Simulation summary

DFT-r2SCAN run on Mg5Rh4Bi (No. 123) finished: unit-cell volume = 169.2 Å³, number of atoms in the cell = 10
DFT-r2SCAN run on PNbO4 (C2/c) finished: unit-cell volume = 346.3 Å³, number of atoms in the cell = 24
DFT-r2SCAN run on WRu (P-6m2) finished: unit-cell volume (2 atoms) = 29.42 Å³
vdW-DF3-opt1 run on Mo4SnPN2 (P-6m2) finished: unit-cell volume = 110.7 Å³, number of atoms in the cell = 8
DFT-r2SCAN run on LiAgSr2As2 (P-4m2) finished: unit-cell volume (Z = 1) = 144.1 Å³
DFT-PBEsol run on Fe3Co8Pd (No. 10) finished: unit-cell volume (12 atoms) = 131.8 Å³
BEEF-vdW run on ordered WGe0.25Si1.75 (No. 25) finished: unit-cell volume = 166.0 Å³, number of atoms in the cell = 12
r2SCAN+rVV10 run on Tl3GeTe3 (No. 2) finished: unit-cell volume (Z = 4) = 945.0 Å³
PBE+D3(BJ) run on Ag2FCl (No. 123) finished: unit-cell volume = 72.36 Å³, number of formula units Z = 1
r2SCAN+rVV10 run on Rb4ZnTe5 (No. 15) finished: unit-cell volume (40 atoms) = 1543 Å³, volume per atom = 38.58 Å³
DFT-r2SCAN run on Ti5Re4Al (No. 83) finished: unit-cell volume = 151.9 Å³, number of formula units Z = 1
DFT-r2SCAN run on lithium cadmium vanadate (No. 63) finished: unit-cell volume (28 atoms) = 343.3 Å³, volume per atom = 12.26 Å³